Computed values

monoclinic Sr(BrO3)2 (strontium bromate) (#9) | G0W0 from r2SCAN | computed excess of the least direct gap over the band gap by G0W0, before the exciton: 0.00 eV
antifluorite potassium monoxide | G0W0 from r2SCAN | computed excess of the least direct gap over the band gap by G0W0, before the exciton: 0.46 eV
triclinic I6BrCl (#1) | G0W0 from r2SCAN | computed excess of the least direct gap over the band gap by G0W0, before the exciton: 0.06 eV
orthorhombic sodium indium bromide NaIn4Br5 (#71) | G0W0 from r2SCAN | computed excess of the least direct gap over the band gap by G0W0, before the exciton: 0.61 eV
tetragonal Na3TaS4 (sodium tetrathiotantalate) (#114) | G0W0 from r2SCAN | computed excess of the least direct gap over the band gap by G0W0, before the exciton: 0.00 eV
trigonal RbAlMo2O8 (rubidium aluminium molybdate) (#147) | G0W0 from r2SCAN | computed excess of the least direct gap over the band gap by G0W0, before the exciton: 0.02 eV
triclinic NaPdPCl6 (#1) | G0W0 from r2SCAN | computed excess of the least direct gap over the band gap by G0W0, before the exciton: 0.07 eV
monoclinic NaSi2BO6 (#5) | G0W0 from r2SCAN | computed excess of the least direct gap over the band gap by G0W0, before the exciton: 0.00 eV
triclinic Lu2NbO5(OH) (#2) | G0W0 from r2SCAN | computed excess of the least direct gap over the band gap by G0W0, before the exciton: 0.11 eV
tetragonal Na7NbSiSe8 (#81) | G0W0 from r2SCAN | computed excess of the least direct gap over the band gap by G0W0, before the exciton: 0.06 eV
Li2TiSiO5 (P4/nmm) | G0W0 from r2SCAN | computed excess of the least direct gap over the band gap by G0W0, before the exciton: 0.35 eV
orthorhombic MgTi5As2O16 (#65) | G0W0 from r2SCAN | computed excess of the least direct gap over the band gap by G0W0, before the exciton: 0.00 eV
MgP2H4 (I-4m2) | G0W0 from r2SCAN | computed excess of the least direct gap over the band gap by G0W0, before the exciton: 0.16 eV
rhombohedral RbSbF6 (rubidium hexafluoroantimonate) (#148) | G0W0 from r2SCAN | computed excess of the least direct gap over the band gap by G0W0, before the exciton: 0.03 eV
TiWO2(PO4)2 (P4/n) | G0W0 from r2SCAN | computed excess of the least direct gap over the band gap by G0W0, before the exciton: 0.18 eV
LiLa2NbO6 (R-3) | G0W0 from r2SCAN | computed excess of the least direct gap over the band gap by G0W0, before the exciton: 0.09 eV